DFT results

Ti3Pt4Zn2 in C2/m | DFT-r2SCAN | mean Bader basin volume V_Bader of Ti 9.5 Å^3 | mean Bader basin volume V_Bader of Pt 21.4 Å^3 | mean Bader basin volume V_Bader of Zn 13.3 Å^3
CrCu3Au12 in P4/mmm | DFT-r2SCAN | mean Bader basin volume V_Bader of Cr 11.2 Å^3 | mean Bader basin volume V_Bader of Cu 11.5 Å^3 | mean Bader basin volume V_Bader of Au 18.0 Å^3
HgK2CsF6 in P21/c | DFT-r2SCAN | mean Bader basin volume V_Bader of Cs 36.4 Å^3 | mean Bader basin volume V_Bader of K 20.0 Å^3 | mean Bader basin volume V_Bader of Hg 16.4 Å^3 | mean Bader basin volume V_Bader of F 17.5 Å^3
Rb3Sm2YO6 in C2/m | DFT-r2SCAN | mean Bader basin volume V_Bader of Rb 23.6 Å^3 | mean Bader basin volume V_Bader of Sm 16.0 Å^3 | mean Bader basin volume V_Bader of Y 12.9 Å^3 | mean Bader basin volume V_Bader of O 16.3 Å^3
PtPdSe4 in C2/m | r2SCAN+rVV10 | mean Bader basin volume V_Bader of Pd 15.9 Å^3 | mean Bader basin volume V_Bader of Pt 17.9 Å^3 | mean Bader basin volume V_Bader of Se 22.0 Å^3
Sr3PdPt6B2 in R-3m | DFT-r2SCAN | mean Bader basin volume V_Bader of Sr 16.9 Å^3 | mean Bader basin volume V_Bader of Pd 20.9 Å^3 | mean Bader basin volume V_Bader of Pt 20.8 Å^3 | mean Bader basin volume V_Bader of B 6.5 Å^3
In3Au10Ca4 in Cmce | DFT-r2SCAN | mean Bader basin volume V_Bader of Ca 12.9 Å^3 | mean Bader basin volume V_Bader of Au 24.8 Å^3 | mean Bader basin volume V_Bader of In 18.9 Å^3
CaVRh2 in P4/mmm | DFT-r2SCAN | mean Bader basin volume V_Bader of Ca 12.9 Å^3 | mean Bader basin volume V_Bader of V 9.5 Å^3 | mean Bader basin volume V_Bader of Rh 21.9 Å^3